DFT results

formula & symmetry & system & theory & result & expt. \\
\hline
Sn₄Te₂SeS & P2/m, no. 10 & - & r2SCAN+rVV10 & g(E_F) 0.004 per eV per atom & - \\
Sc3GaN4 & Pmmm & +1.6% biaxial strain in the (010) plane & r2SCAN & lattice constant a 3.196 angstrom; b 4.438 angstrom; lattice constant c 6.345 angstrom; density 4.809 g/cm^3; mean nearest-neighbour distance 2.219 angstrom; smallest first-neighbour distance of scandium 2.219 angstrom & - \\
K₂CaNpSe₄ & P2/m, no. 10 & - & r2SCAN+rVV10 & ΔE_hull 0.0 meV atom⁻¹; atomisation energy per atom 4.29 eV atom⁻¹; density 4.76 g/cm^3 & - \\
CaEu₃Sn₈ & P3̄m1, no. 164 & - & PBEsol & density 6.802 g/cm^3; mean nearest-neighbour distance 3.002 angstrom; lattice constant a 9.129 angstrom; lattice constant c 4.890 angstrom; mean Ca–neighbor distance (6 nearest neighbors) 3.189 angstrom; mean Eu–neighbor distance (6 nearest neighbors) 3.220 angstrom & - \\
Zr₃Pd₄Zn₄ & Immm, no. 71 & - & r2SCAN & Zr 4d PDOS per atom integrated over occupied states 3.2; centroid of the occupied Zr 4d PDOS (E_F = 0) -2.02 eV; Pd 4d PDOS per atom integrated over occupied states 9.3; centroid of the occupied Pd 4d PDOS (E_F = 0) -3.38 eV; Zn 3d PDOS per atom integrated over occupied states 10; centroid of the occupied Zn 3d PDOS (E_F = 0) -7.38 eV & - \\
Tl₂MnF₆ & Fm3̄m, no. 225 & - & r2SCAN+U & magnetic moment per atom 0.00 μ_B/atom & - \\
TaPt2Zn & P4/mmm & - & r2SCAN & plasma frequency ω_p 5.89 eV; root-mean-square Fermi velocity 7.97 ×10⁵ m/s; electrical resistivity times electron MFP 11.9 ×10⁻¹⁶ Ω m²; lowest free-carrier plasma energy 5.75 eV; max. plasma freq. 6.15 eV; ρλ along the most favorable axis 11.8 ×10⁻¹⁶ Ω m² & - \\
YCoGe₂ & Cmcm, no. 63 & (010) face, terminated by Ge over Y & r2SCAN & outward relaxation of surface Ge atoms relative to the slab center -0.08 angstrom & - \\
LiSiBO₄ & I4̄, no. 82 & conduction electrons & r2SCAN with spin–orbit coupling & Seebeck coefficient S at T = 900 K and doping concentration 1e+18 cm⁻³ -565 uV/K; Seebeck coefficient S at T = 900 K and doping concentration 1e+19 cm⁻³ -368 uV/K; Seebeck coefficient S at T = 900 K and doping concentration 1e+20 cm⁻³ -181 uV/K & - \\
A15 Nb₃Al & - & - & rev-vdW-DF2 & magnetic moment per atom 0.00 μ_B/atom & - \\
NZP-type CsZr₂(PO₄)₃ & - & - & r2SCAN & ΔE_hull 0.0 meV atom⁻¹; atomisation energy per atom 6.10 eV atom⁻¹; density 3.70 g/cm^3 & density 3.72 g/cm³ (single crystal, directly measured density) \\
Fe2TiV3(PO4)6 & P1 & - & HSE06 & theoretical band-gap energy 1.54 eV & - \\